First-principles data

Formula & Space group & Functional & Result \\
\hline
La2Nb2N5 & C2/m & r²SCAN & size of the Nb NMR quadrupolar coupling CQ 99.7 MHz; highest zero-field quadrupole resonance frequency of the Nb nuclei 16.4 MHz \\
magnesium nickel aluminum oxide (MgNiAl4O8) & R3m & r²SCAN+U & size of the Ni NMR quadrupolar coupling CQ 0.122 MHz; highest zero-field quadrupole resonance frequency of the Ni nuclei 0.061 MHz \\
cesium strontium calcium bromide (Cs3Sr2CaBr9) & P-3m1 & r²SCAN+rVV10 & size of the Ca NMR quadrupolar coupling CQ 0.069 MHz; highest zero-field quadrupole resonance frequency of the Ca nuclei 0.015 MHz \\
barium zinc aluminum silicide (BaZn2AlSi) & I4mm & r²SCAN & size of the Zn NMR quadrupolar coupling CQ 11.0 MHz; highest zero-field quadrupole resonance frequency of the Zn nuclei 3.22 MHz; main component Vzz of the EFG tensor at Al -0.27 ×10²¹ V/m²; η of the EFG at Al 0.00; size of the Al NMR quadrupolar coupling CQ 0.954 MHz; highest zero-field quadrupole resonance frequency of the Al nuclei 0.286 MHz \\